compound & symmetry & functional & result \\
\hline
monoclinic Ca$_{2}$NiGa$_{2}$ & No. 12 & r²SCAN & electrons per atom (filled shells, Ni 3d) 9.0; band centre from the Fermi level (filled shells, Ni 3d) -1.75 eV; electrons per atom (filled shells, Ga 4s) 1.5; band centre from the Fermi level (filled shells, Ga 4s) -6.12 eV; electrons per atom (filled shells, Ga 4p) 2.8; band centre from the Fermi level (filled shells, Ga 4p) -1.91 eV \\
Zr3SnC & Cmcm & r²SCAN & electrons per atom (filled shells, C 2p) 3.3; band centre from the Fermi level (filled shells, C 2p) -3.18 eV \\
trigonal LiNpI$_{6}$ & No. 162 & r2SCAN+rVV10 & electrons per atom (filled shells, Np 6d) 2.6; electrons per atom (filled shells, Np 5f) 4.0; band centre from the valence band top (filled shells, Np 5f) -1.18 eV; electrons per atom (filled shells, I 5p) 5.1; band centre from the valence band top (filled shells, I 5p) -1.59 eV \\
rhombohedral K$_{2}$TlScF$_{6}$ & No. 148 & r²SCAN & electrons per atom (filled shells, K 3p) 6.0; band centre from the valence band top (filled shells, K 3p) -10.98 eV; electrons per atom (filled shells, Tl 6s) 1.9; band centre from the valence band top (filled shells, Tl 6s) -1.85 eV; electrons per atom (filled shells, Tl 6p) 0.4; band centre from the valence band top (filled shells, Tl 6p) -2.86 eV \\
triclinic C$_{15}$H$_{16}$O$_{2}$S & No. 2 & r2SCAN+rVV10 & electrons per atom (filled shells, S 3p) 3.7; band centre from the valence band top (filled shells, S 3p) -3.66 eV \\
hexagonal CaHgSn & No. 186 & r²SCAN & electrons per atom (filled shells, Hg 5d) 9.9; band centre from the Fermi level (filled shells, Hg 5d) -8.36 eV; electrons per atom (filled shells, Sn 5s) 1.7; band centre from the Fermi level (filled shells, Sn 5s) -8.00 eV; electrons per atom (filled shells, Sn 5p) 4.0; band centre from the Fermi level (filled shells, Sn 5p) -2.76 eV \\
orthorhombic Sc$_{4}$SiCSb & No. 63 & r²SCAN & electrons per atom (filled shells, Sc 3d) 1.8; band centre from the Fermi level (filled shells, Sc 3d) -2.68 eV; electrons per atom (filled shells, Si 3p) 3.5; band centre from the Fermi level (filled shells, Si 3p) -2.29 eV; electrons per atom (filled shells, C 2p) 3.5; band centre from the Fermi level (filled shells, C 2p) -3.17 eV \\
cubic Mn$_{6}$AlGe & No. 200 & r²SCAN & electrons per atom (filled shells, Ge 4p) 3.6; band centre from the Fermi level (filled shells, Ge 4p) -3.88 eV \\
tetragonal La$_{2}$ZnN$_{2}$ & No. 139 & r²SCAN & electrons per atom (filled shells, La 5d) 1.8; band centre from the Fermi level (filled shells, La 5d) -2.55 eV; electrons per atom (filled shells, La 4f) 0.2; band centre from the Fermi level (filled shells, La 4f) -2.34 eV; electrons per atom (filled shells, Zn 3d) 9.9; band centre from the Fermi level (filled shells, Zn 3d) -7.69 eV \\
monoclinic TcSO$_{6}$F & No. 14 & r2SCAN+rVV10 & electrons per atom (filled shells, Tc 4d) 4.2; band centre from the valence band top (filled shells, Tc 4d) -4.04 eV; electrons per atom (filled shells, S 3p) 1.2; band centre from the valence band top (filled shells, S 3p) -6.60 eV; electrons per atom (filled shells, O 2p) 4.6; band centre from the valence band top (filled shells, O 2p) -2.44 eV \\
hexagonal LaPdIn & No. 189 & r²SCAN & electrons per atom (filled shells, La 5d) 2.1; band centre from the Fermi level (filled shells, La 5d) -2.16 eV; electrons per atom (filled shells, La 4f) 0.2; band centre from the Fermi level (filled shells, La 4f) -1.66 eV; electrons per atom (filled shells, Pd 4d) 9.2; band centre from the Fermi level (filled shells, Pd 4d) -3.21 eV \\
tetragonal YScPt$_{6}$ & No. 123 & r²SCAN & electrons per atom (filled shells, Y 4d) 2.2; band centre from the Fermi level (filled shells, Y 4d) -3.37 eV; electrons per atom (filled shells, Sc 3d) 1.8; band centre from the Fermi level (filled shells, Sc 3d) -3.10 eV; electrons per atom (filled shells, Pt 5d) 9.0; band centre from the Fermi level (filled shells, Pt 5d) -3.19 eV \\
LaY2Au & Pnma & r²SCAN & electrons per atom (filled shells, La 5d) 2.4; band centre from the Fermi level (filled shells, La 5d) -1.24 eV; electrons per atom (filled shells, La 4f) 0.1; band centre from the Fermi level (filled shells, La 4f) -1.27 eV; electrons per atom (filled shells, Y 4d) 1.9; band centre from the Fermi level (filled shells, Y 4d) -1.27 eV \\
orthorhombic YAu$_{2}$ & No. 63 & r²SCAN & electrons per atom (filled shells, Y 4d) 2.1; band centre from the Fermi level (filled shells, Y 4d) -2.95 eV; electrons per atom (filled shells, Au 5d) 9.6; band centre from the Fermi level (filled shells, Au 5d) -4.89 eV \\
cubic Rb$_{2}$AcPuO$_{6}$ & No. 225 & r2SCAN+U & electrons per atom (filled shells, Pu 6d) 1.7; band centre from the valence band top (filled shells, Pu 6d) -2.86 eV; electrons per atom (filled shells, Pu 5f) 4.7; band centre from the valence band top (filled shells, Pu 5f) -1.76 eV; electrons per atom (filled shells, O 2p) 4.6; band centre from the valence band top (filled shells, O 2p) -1.70 eV \\
Nb4BTe5 & C2/m & r²SCAN & electrons per atom (filled shells, Nb 4d) 4.2; band centre from the Fermi level (filled shells, Nb 4d) -2.73 eV; electrons per atom (filled shells, B 2p) 2.5; band centre from the Fermi level (filled shells, B 2p) -3.15 eV; electrons per atom (filled shells, Te 5s) 1.8; band centre from the Fermi level (filled shells, Te 5s) -11.51 eV \\
Tl2Mg2US6 & No. 12 & r2SCAN+rVV10 & electrons per atom (filled shells, S 3p) 4.7; band centre from the valence band top (filled shells, S 3p) -1.77 eV \\
CsNa2TlF6 & R3 & r²SCAN & electrons per atom (filled shells, F 2p) 5.7; band centre from the valence band top (filled shells, F 2p) -0.97 eV \\
La4Bi2SbN2 & C2/m & r2SCAN+rVV10 & electrons per atom (filled shells, Bi 6p) 3.6; band centre from the Fermi level (filled shells, Bi 6p) -1.52 eV; electrons per atom (filled shells, Sb 5s) 1.6; band centre from the Fermi level (filled shells, Sb 5s) -8.69 eV; electrons per atom (filled shells, Sb 5p) 3.4; band centre from the Fermi level (filled shells, Sb 5p) -2.07 eV \\
monoclinic EuCl$_{3}$ & No. 11 & r2SCAN+rVV10 & electrons per atom (filled shells, Eu 5d) 1.6; electrons per atom (filled shells, Eu 4f) 6.3; band centre from the valence band top (filled shells, Eu 4f) -1.06 eV; electrons per atom (filled shells, Cl 3p) 5.3; band centre from the valence band top (filled shells, Cl 3p) -1.66 eV \\
RbPb2UBr8 & P2/m & r2SCAN+U & electrons per atom (filled shells, Rb 4p) 6.0; band centre from the valence band top (filled shells, Rb 4p) -11.00 eV; electrons per atom (filled shells, Pb 6s) 2.0; band centre from the valence band top (filled shells, Pb 6s) -8.24 eV; electrons per atom (filled shells, Pb 6p) 1.3; electrons per atom (filled shells, U 6d) 1.7 \\
Ba3Al3Si2 & Cmcm & r²SCAN & electrons per atom (filled shells, Ba 5p) 6.0; band centre from the Fermi level (filled shells, Ba 5p) -13.94 eV; electrons per atom (filled shells, Al 3p) 2.6; band centre from the Fermi level (filled shells, Al 3p) -2.44 eV; electrons per atom (filled shells, Si 3p) 3.5; band centre from the Fermi level (filled shells, Si 3p) -2.48 eV \\
monoclinic AgHgAsS$_{3}$ & No. 9 & r²SCAN & electrons per atom (filled shells, Ag 4d) 9.8; band centre from the valence band top (filled shells, Ag 4d) -2.90 eV; electrons per atom (filled shells, Hg 5d) 9.9; band centre from the valence band top (filled shells, Hg 5d) -6.54 eV; electrons per atom (filled shells, As 4s) 1.8; band centre from the valence band top (filled shells, As 4s) -10.31 eV \\
tetragonal CoPdAs & No. 129 & r²SCAN & electrons per atom (filled shells, As 4p) 3.6; band centre from the Fermi level (filled shells, As 4p) -5.32 eV \\